Simulation summary

Calculations on Mg2CuGeSe4 (I-42m) with r2SCAN+rVV10 yield an interband ε2 (3 eV) of 2.5 and an interband ε2 (5 eV) of 4.8. With DD-r2SCANH, we obtain for rhombohedral AlF3 a theoretical band gap of 14.75 eV. In the lab, it shows a band gap of 11.0 eV (approximate value). With r2SCAN meta-GGA, we obtain for cobalt aluminum germanide (Co2Al2Ge) (P-3m1) a states at the Fermi level per eV per atom of its element (Co 3d) of 1.05, a states at the Fermi level per eV per atom of its element (Al 3p) of 0.21, a states at the Fermi level per eV per atom of its element (Ge 4s) of 0.029 and a states at the Fermi level per eV per atom of its element (Ge 4p) of 0.19. Calculations on the (100) surface of Ba2SmNbO6 (Fm-3m) (ending in O over 2 Ba, from the bulk band edges) with r2SCAN meta-GGA (remark: 4f levels left out) yield a surface electron affinity of 0.94 eV. Calculations on VOF (Pnma) with r2SCAN+U yield a nearest neighbours (V–O) of 1.99 Å and a nearest neighbours (V–F) of 2.12 Å. With r2SCAN meta-GGA, we obtain for A15 Ti3Sb a largest atomic moment of 0.59 μB, a magnetisation of 0.42 T, a size of the spin polarisation at Fermi level of 3 % and a lead of parallel spins over the best other order of 14.4 meV per magnetic atom. Calculations on LuScMn2Ru2Si2Ge2 (P2) (2 + 2 superlattice) with MACE-MPA-0 (machine-learned potential) yield a bulk modulus of 136 GPa. Calculations on a configurationally random alloy of Mg0.5Zn0.5Al2O4 (Fd-3m) with r2SCAN meta-GGA yield a volume of 9.4 Å³/atom. Calculations on Sn5GeSi3C3 (P31m) with optPBE-vdW yield a theoretical band gap of 0.00 eV. Calculations on rubidium nickel thorium sulfide (RbNiThS3) (Cmcm) with HSE06 hybrid DFT yield a theoretical least direct gap of 2.30 eV and a theoretical band gap with spin-orbit coupling of 2.26 eV. Calculations on Al on Zn's site in CdZn2Te3 (Cc) (site 4a at 0.0 0.42 0.0) with r2SCAN+rVV10 with HSE06 band edges yield a transition level above valence band (+1/0) of 2.00 eV and a transition level below conduction band (+1/0) of 0.02 eV. With HSE06 hybrid DFT, we obtain for LaNaSiO4 (Pnma) a theoretical least direct gap of 6.06 eV and a theoretical band gap with spin-orbit coupling of 6.06 eV.